Calculated properties

Pb7SnS6Se2 [C2/m] / hybrid DFT (HSE06) / conventional cell volume 863.5 Å³ / number of atoms in the cell 32